Compound & Space group & Method & Result \\
\hline
monoclinic Li3Cu2FeO6 & C2/m, monoclinic & r²SCAN+U & Cu-site V_zz -0.69 ×10²¹ V/m²; EFG asymmetry parameter η at the Cu site 0.56; Cu quadrupolar coupling constant C_Q (absolute value) 3.66 MHz; max. NQR freq. (Cu) 1.92 MHz; Fe-site V_zz 1.35 ×10²¹ V/m²; EFG asymmetry parameter η at the Fe site 0.18 \\
Hf2ZrV9 & R-3m & r2SCAN & Hf-site V_zz 10.8 ×10²¹ V/m²; EFG asymmetry parameter η at the Hf site 0.02; Hf quadrupolar coupling constant C_Q (absolute value) 881 MHz; max. NQR freq. (Hf) 189 MHz; Zr-site V_zz 7.75 ×10²¹ V/m²; EFG asymmetry parameter η at the Zr site 0.10 \\
monoclinic RbPu(CO3)2 & C2/c, monoclinic & r²SCAN+U & Rb-site V_zz 1.62 ×10²¹ V/m²; EFG asymmetry parameter η at the Rb site 0.44; Rb quadrupolar coupling constant C_Q (absolute value) 5.23 MHz; max. NQR freq. (Rb) 2.70 MHz; C-site V_zz 2.85 ×10²¹ V/m²; EFG asymmetry parameter η at the C site 0.20 \\
orthorhombic Ni6RuPt5 & Immm, orthorhombic & r2SCAN & Ru-site V_zz 2.49 ×10²¹ V/m²; Ru quadrupolar coupling constant C_Q (absolute value) 27.7 MHz; max. NQR freq. (Ru) 8.29 MHz \\